Calculated properties

| Formula | Symmetry | Case | Functional | Lowest optical phonon at the zone centre (negative if imaginary) [cm⁻¹] |
|---|---|---|---|---|
| orthorhombic titanium platinum germanide TiPtGe<sub>2</sub> | Pmc2<sub>1</sub>, No. 26 | - | PET-OMat-S (machine-learned potential) | 71.22 |
| trigonal In<sub>5</sub>GaAs<sub>3</sub>Bi<sub>3</sub> | P3m1, No. 156 | - | DFT-r2SCAN | 18.96 |
| orthorhombic lead magnesium tin selenide PbMgSnSe<sub>3</sub> | Imm2, No. 44 | - | DFT-r2SCAN | -57.50 |
| In2Ga3P3As2 | R3m | +1% biaxial strain in the (11-20) plane | DFT-r2SCAN | 40.23 |
| rhombohedral lutetium cobalt hydride LuCoH<sub>6</sub> | R-3m, No. 166 | - | SevenNet-l3i5 (machine-learned potential) | 114.8 |
| orthorhombic intermetallic BaCaZnBi<sub>2</sub> | Cmc2<sub>1</sub>, No. 36 | biaxially strained by +1.5% in the (001) plane, cell otherwise fixed | DFT-r2SCAN | 41.68 |
| triclinic Sr<sub>3</sub>Hf<sub>3</sub>Sb<sub>2</sub>P<sub>4</sub> | P-1, No. 2 | - | DFT-r2SCAN | 71.90 |
| K2NiF4-type Rb<sub>2</sub>MgF<sub>4</sub> | - | [100] axis strained uniaxially by +2% | DFT-HSE06 | 78.70 |